First-principles data

DFT-r2SCAN run on CaSr3Sb2O (#71) finished: unit-cell volume = 409.1 Å³, number of formula units Z = 2
PET-OMAD-S (machine-learned potential) run on diamond-cubic Ge finished: unit-cell volume = 182.4 Å³, number of atoms in the cell = 8, volume per atom = 22.80 Å³
PET-OMAD-S (machine-learned potential) run on Ag7Pd (#25) finished: unit-cell volume (8 atoms) = 130.8 Å³
vdW-DF2 run on VO (R-3m) finished: unit-cell volume (hexagonal axes) = 57.59 Å³, number of formula units Z = 3
r2SCAN+rVV10 run on Tl2Te (#194) finished: unit-cell volume (Z = 2) = 195.8 Å³
DFT-r2SCAN run on Cr2SrO7 (#137) finished: unit-cell volume (Z = 8) = 1194 Å³
DFT-r2SCAN run on ZrHf3N4 (Pm-3m) finished: unit-cell volume (8 atoms) = 93.63 Å³, volume per atom = 11.70 Å³
PET-OMAD-S+D3(BJ) (machine-learned potential) run on As2SSe2 (#12) finished: unit-cell volume = 412.6 Å³, number of atoms in the cell = 20
DFT-PBEsol run on PtRhCu6 (P-6m2) finished: unit-cell volume = 97.30 Å³, number of formula units Z = 1, volume per atom = 12.16 Å³
DFT-PBEsol run on TiPt3Al2 (P-3m1) finished: unit-cell volume (Z = 1) = 88.91 Å³, volume per atom = 14.82 Å³
DFT-r2SCAN run on Al4Ni3Mn (#166) finished: unit-cell volume (hexagonal axes) = 295.9 Å³, number of formula units Z = 3
DFT-PBE run on V2Hf2Si3Ge (#6) finished: unit-cell volume = 126.0 Å³, number of formula units Z = 1